Calculated properties

Q: What does r2SCAN+rVV10 give for LuTaO₄(010) grown on BaWO₄(101)?
A: The separation work is 0.60 J m-2, the minimum interfacial distance is 2.24 Å and the interface dipole Δ is 2.02 eV.